Rb2KScF6 (I4/m), holes | HSE06 + spin-orbit coupling (remark: The holes are so heavy that they may hop rather than move in bands, which the calculation assumes) | S (900 K, doping 1e+18 cm⁻³) 947 μV K⁻¹ | S (900 K, doping 1e+19 cm⁻³) 749 μV K⁻¹ | S (900 K, doping 1e+20 cm⁻³) 550 μV K⁻¹ | S (900 K, doping 1e+21 cm⁻³) 352 μV K⁻¹